DFT results

DFT (r2SCAN) predicts that SnB4S7 [No. 31] has a conventional cell volume of 391.2 Å³ and a number of atoms in the cell of 24.

PET-OMAD-S (machine-learned potential) gives LuTeH [No. 187] a cell volume V (Z = 1) of 53.55 Å³.

DFT-PBEsol predicts that MgZnSe2 [Cm] has a unit cell volume (16 atoms) of 387.9 Å³.

DFT (LDA) predicts that K2NiF4-type Ba2ZrS4 has a volume of the unit cell of 370.9 Å³ and a number of atoms in the cell of 14.